Simulation summary

Sr3Zn4Al4 [I-43m] by r2SCAN → energy above hull 64 meV/atom, cohesive energy 2.57 eV/atom, states at Fermi level 0.40 per eV per atom, unenhanced Sommerfeld coefficient 10.2 mJ/(mol K²), density 4.13 g/cm³
Sr2Pt4ZnSi3 [P-4m2] by r2SCAN → energy above hull 13 meV/atom, cohesive energy 5.12 eV/atom, states at Fermi level 0.50 per eV per atom, unenhanced Sommerfeld coefficient 11.7 mJ/(mol K²), density 9.88 g/cm³, formation energy with spin-orbit coupling -0.923 eV/atom
BaSrPd2 [Pmc21] by r2SCAN → energy above hull 23 meV/atom, cohesive energy 3.58 eV/atom, states at Fermi level 0.17 per eV per atom, unenhanced Sommerfeld coefficient 1.56 mJ/(mol K²), density 6.30 g/cm³
Sr3Au8 [Immm] by r2SCAN → energy above hull 32 meV/atom, cohesive energy 3.63 eV/atom, states at Fermi level 0.29 per eV per atom, unenhanced Sommerfeld coefficient 7.6 mJ/(mol K²), density 11.45 g/cm³, formation energy with spin-orbit coupling -0.640 eV/atom
Hf3ZrS8 [R-3m] by r²SCAN+rVV10 → vibrational entropy (50 K) 43 J/(mol K), vibrational entropy (100 K) 115 J/(mol K), vibrational entropy (200 K) 252 J/(mol K), vibrational entropy (298 K) 354 J/(mol K), vibrational entropy (600 K) 552 J/(mol K), vibrational entropy (1000 K) 703 J/(mol K)
FeCoSn4 [I422] by PBEsol+DMFT → electronic heat capacity coefficient γ 18.300 mJ/(mol K²)
YbMn2Si2 [I4/mmm] by r2SCAN → energy above hull 0.0 meV/atom, cohesive energy 4.14 eV/atom, states at Fermi level 0.56 per eV per atom, unenhanced Sommerfeld coefficient 6.60 mJ/(mol K²), density 6.74 g/cm³, formation energy with spin-orbit coupling -0.584 eV/atom
TaRh3B [Pm-3m] by PBEsol+DMFT → electronic heat capacity coefficient γ 16.965 mJ/(mol K²)
La3Zn3Ge2 [Cmcm] by r2SCAN → energy above hull 56 meV/atom, cohesive energy 3.65 eV/atom, states at Fermi level 0.59 per eV per atom, unenhanced Sommerfeld coefficient 11.20 mJ/(mol K²), density 6.38 g/cm³
Pt2AgSi4 [R-3m] by r2SCAN → energy above hull 98 meV/atom, cohesive energy 5.00 eV/atom, states at Fermi level 0.28 per eV per atom, unenhanced Sommerfeld coefficient 4.55 mJ/(mol K²), density 8.58 g/cm³, formation energy with spin-orbit coupling -0.298 eV/atom
NbMn4Pt15 [P4/mmm] by r2SCAN → energy above hull 3 meV/atom, cohesive energy 5.79 eV/atom, states at Fermi level 0.65 per eV per atom, unenhanced Sommerfeld coefficient 30.6 mJ/(mol K²), density 17.81 g/cm³, formation energy with spin-orbit coupling -0.544 eV/atom
La2Ge9 [Pmmn] by r2SCAN → energy above hull 73 meV/atom, cohesive energy 4.23 eV/atom, states at Fermi level 0.30 per eV per atom, unenhanced Sommerfeld coefficient 7.8 mJ/(mol K²), density 6.28 g/cm³
PdGeF6 [P-31c] by r2SCAN → vibrational entropy (50 K) 13.6 J/(mol K), vibrational entropy (100 K) 47.2 J/(mol K), vibrational entropy (200 K) 118.4 J/(mol K), vibrational entropy (298 K) 177.6 J/(mol K), vibrational entropy (600 K) 300.8 J/(mol K), vibrational entropy (1000 K) 399.2 J/(mol K)
Ba2ZrTaO6 [Fm-3m] by PET-OMAD-S (machine-learned potential) → lowest optical phonon at the zone centre (negative if imaginary) 101.0 cm⁻¹, mean linear thermal expansion coefficient at 300 K 9.071 10⁻⁶/K, mean Grüneisen parameter at 300 K 1.919, heat capacity at constant pressure at 300 K 210.5 J/(mol K), entropy at 298.15 K 241.4 J/(mol K)
amorphous Te-Ge-Sb (20 at.% Ge and 13 at.% Sb, balance Te) by r²SCAN+rVV10 (remark: a learned potential made the glass) → vibrational entropy at 300 K 5.88 k_B per atom, zero-point energy 18.3 meV/atom
Sc3ZnGa3Ge2 [P-62m] by r2SCAN → energy above hull 58 meV/atom, cohesive energy 3.89 eV/atom, states at Fermi level 0.40 per eV per atom, unenhanced Sommerfeld coefficient 8.46 mJ/(mol K²), density 5.83 g/cm³
CaCoSi [P4/nmm] by PBEsol+DMFT → electronic heat capacity coefficient γ 5.205 mJ/(mol K²)
CaSO4 [I41/amd] by PBEsol → entropy at 298.15 K 102.00 J/(mol K) [expt.: CaSO4 (anhydrite (insoluble), Cmcm): standard entropy = 25.5 cal/(mol K) (298 K)]
AuCu2GaS4 [I-42m] by PBEsol+DMFT → electronic heat capacity coefficient γ 17.560 mJ/(mol K²)
MnSn2 [I4/mcm] by r2SCAN → energy above hull 62 meV/atom, cohesive energy 3.22 eV/atom, states at Fermi level 0.43 per eV per atom, unenhanced Sommerfeld coefficient 3.06 mJ/(mol K²), density 7.47 g/cm³, formation energy with spin-orbit coupling 0.030 eV/atom [expt.: MnSn2 (tetragonal, I4/mcm): formation enthalpy = -27.4 kJ/mol (298 K)]
CuPtPS2 [Cmc21] by r2SCAN → isochoric heat capacity (50 K) 22.0 J/(mol K), isochoric heat capacity (100 K) 54.5 J/(mol K), isochoric heat capacity (200 K) 93.5 J/(mol K), isochoric heat capacity (298 K) 108.5 J/(mol K), isochoric heat capacity (600 K) 120.0 J/(mol K), isochoric heat capacity (1000 K) 123.0 J/(mol K)
CaNiPN [P4/nmm] by r2SCAN → energy above hull 0.0 meV/atom, cohesive energy 4.83 eV/atom, states at Fermi level 0.37 per eV per atom, unenhanced Sommerfeld coefficient 3.52 mJ/(mol K²), density 4.44 g/cm³
Tl2YPaSe4 [P2/m] by r²SCAN+rVV10 → energy above hull 72 meV/atom, cohesive energy 4.69 eV/atom, states at Fermi level 0.23 per eV per atom, unenhanced Sommerfeld coefficient 4.40 mJ/(mol K²), density 7.50 g/cm³, formation energy with spin-orbit coupling -1.307 eV/atom
Gd3Ga5O12 garnet by r2SCAN → vibrational entropy (50 K) 22 J/(mol K), vibrational entropy (100 K) 90 J/(mol K), vibrational entropy (200 K) 246 J/(mol K), vibrational entropy (298 K) 384 J/(mol K), vibrational entropy (600 K) 686 J/(mol K), vibrational entropy (1000 K) 928 J/(mol K)
amorphous Si50Al29Zr21 oxide by r²SCAN+rVV10 (remark: a learned potential made the glass) → vibrational entropy at 300 K 1.82 k_B per atom, zero-point energy 93.1 meV/atom
ZrSnTe [P4/nmm] by PBEsol → entropy at 298.15 K 111.93 J/(mol K)
NbNiTe2 [Pmna] by r²SCAN+rVV10 → energy above hull 0.0 meV/atom, cohesive energy 4.67 eV/atom, states at Fermi level 0.49 per eV per atom, unenhanced Sommerfeld coefficient 4.60 mJ/(mol K²), density 7.42 g/cm³, formation energy with spin-orbit coupling -0.487 eV/atom
Ca8MgRh2 [C2/m] by r2SCAN → energy above hull 48 meV/atom, cohesive energy 2.86 eV/atom, states at Fermi level 0.65 per eV per atom, unenhanced Sommerfeld coefficient 16.9 mJ/(mol K²), density 2.63 g/cm³
LaRh2P2 [P4/nmm] by r2SCAN → isochoric heat capacity (50 K) 29.5 J/(mol K), isochoric heat capacity (100 K) 70.0 J/(mol K), isochoric heat capacity (200 K) 104.0 J/(mol K), isochoric heat capacity (298 K) 114.5 J/(mol K), isochoric heat capacity (600 K) 122.0 J/(mol K), isochoric heat capacity (1000 K) 123.5 J/(mol K)
Hf3TaFe4 [P4/mmm] by PBEsol+DMFT → electronic heat capacity coefficient γ 23.128 mJ/(mol K²)
Ti2TaSiGe5 [C2] by PBEsol+DMFT → electronic heat capacity coefficient γ 7.218 mJ/(mol K²)
Y2In3Al3 [Pmmm] by r2SCAN → energy above hull 61 meV/atom, cohesive energy 3.71 eV/atom, states at Fermi level 0.38 per eV per atom, unenhanced Sommerfeld coefficient 7.20 mJ/(mol K²), density 5.75 g/cm³